We ran PBE+D3 on C15 NbCo$_2$ (Fd$\bar{3}$m) and found that its total magnetic moment is 0.00 μB/formula unit.
We ran r²SCAN+rVV10 on Ba1 Li2 S2 (I4/mmm) and found that its total magnetic moment is 0.00 μB/formula unit.
We ran PBE+U on Eu2 Ir4 Mg17 (I$\bar{4}$2m) (remark: another spin order may be lower) and found that its total magnetic moment is 14.21 μB/formula unit.
We ran revTPSS on Mn1 Se1 Te1 Zn1 (P3m1) (remark: not the ground state) and found that its total magnetic moment is 4.84 μB/formula unit.